First-principles data

Q: What does rSCAN give for AlZn2LiSe4 (space group I-4, No. 82)?
A: The unit cell volume (Z = 2) is 362.8 Å³.

Q: What does GGA-PBEsol give for LaTeSe2O (space group P4/nmm)?
A: The volume of the conventional unit cell is 231.1 Å³ and the number of atoms in the cell is 10.

Task: estimate the r²SCAN result for Ag16Mg7SnO32 (space group I-4).
Answer: unit cell volume (Z = 2) 1287 Å³

Q: What does r²SCAN give for PdAgF3 (space group Pm-3m, No. 221)?
A: The volume of the conventional unit cell (Z = 1) is 74.55 Å³.

Q: What does PBE+D3(BJ) give for In6Te2Se3S (space group Cm)?
A: The conventional cell volume (24 atoms) is 742.8 Å³.

Task: estimate the r²SCAN+rVV10 result for Ag3As2 (space group P-1, No. 2).
Answer: volume of the unit cell (Z = 16) 1514 Å³

Q: What does r²SCAN+rVV10 give for TaMnCu6Te8 (space group P-4m2, No. 115)?
A: The unit cell volume (16 atoms) is 405.3 Å³ and the volume per atom is 25.33 Å³.

Task: estimate the r²SCAN+rVV10 result for NpCs3Se4 (space group Cmmm, No. 65).
Answer: unit cell volume 616.2 Å³ and number of atoms in the cell 16